Calculated properties

| crystal | symmetry | theory | band gap of the r2SCAN run from which G0W0 starts [eV] |
|---|---|---|---|
| zinc-blende GaSb | F-43m | derived from DFT (r2SCAN) | 0.52 |